DFT results

| formula | space group | system | functional | remark | result | lab value |
|---|---|---|---|---|---|---|
| Al$_{2}$Ca$_{4}$Si$_{2}$O$_{11}$ | C2, No. 5 | - | r2SCAN | - | energy of formation -3.29 eV/atom | - |
| Al$_{7}$GaO$_{12}$ | R$\bar{3}$, No. 148 | H$_\text{i}$ center, at the chemical potential limit most favorable to the defect | r2SCAN with HSE06 band edges | further charges may be stable | formation energy with Fermi level in mid gap 2.04 eV | - |
| GaInZnO$_{4}$ | P2$_{1}$/m, No. 11 | - | HSE06 | - | calculated band gap 2.86 eV | GaInZnO4 (R-3m): band gap = 3.5 eV (single crystal) |
| Zn$_{5}$Fe$_{3}$Ti$_{4}$ | P$\bar{6}$m2, No. 187 | double counting: fixed, bands: r2scan, kelvin: 600 | r2SCAN+DMFT at 600 K with a fixed double counting | - | magnetic ions' share of the states at the poorer edge of the gap by DMFT, taken as 0 if there is no gap or a wide band sets it 0.00 % | - |